| Compound | Symmetry | Method | Theoretical energy band gap [eV] |
|---|---|---|---|
| Au(BF4)F | P4/n | HSE06 | 2.6 |